Computed values

Calculations on HgCdSTe (#160) (-1.2% biaxial strain in the (10-10) plane) with r²SCAN yield an out-of-plane strain normal to (10-10) of 1.365 %.